Computed values

| Formula | Space group | Theory | Result |
|---|---|---|---|
| Ti4Ag3Hg | I4/mmm | MACE-MPA-0 (machine-learned potential) | cell volume V (16 atoms) 280.5 Å³ |
| monoclinic Mg3La2Co2 | C2/m, no. 12 | DFT (PBEsol) | cell volume V (14 atoms) 302.9 Å³ |
| triclinic CeHf7O16 | P1, no. 1 | r²SCAN+rVV10 | cell volume V (Z = 1) 273.1 Å³ |
| rhombohedral ZnNi | R-3m, no. 166 | MS0 | cell volume V (hexagonal axes) 219.7 Å³; number of atoms in the cell 18 |
| trigonal Pb4Cd2SeTe5 | P3m1, no. 156 | PET-OMat-S (machine-learned potential) | cell volume V 386.5 Å³; number of formula units Z 1; volume per atom 32.20 Å³ |
| GaP | - | PBE+D3(BJ) | cell volume V (Z = 4) 162.1 Å³ |
| As2Se3 | P-3m1 | HSE06+D3 | cell volume V (5 atoms) 116.2 Å³; volume per atom 23.25 Å³ |
| orthorhombic HfCuGa2 | Cmcm, no. 63 | r2SCAN meta-GGA | cell volume V 250.2 Å³; number of atoms in the cell 16 |
| infinite-layer SrCuO2 | P4/mmm, no. 123 | mBEEF | cell volume V 54.07 Å³; number of formula units Z 1; volume per atom 13.52 Å³ |
| cubic K2WAgBr6 | Fm-3m, no. 225 | vdW-DF-C09 | cell volume V (Z = 4) 1164 Å³ |
| tetragonal KAlF2Cl2 | P4/mmm, no. 123 | r2SCAN meta-GGA | cell volume V 109.4 Å³; number of atoms in the cell 6; volume per atom 18.24 Å³ |
| gamma′-Fe4N | - | r2SCAN meta-GGA | cell volume V (Z = 1) 54.50 Å³; volume per atom 10.90 Å³ |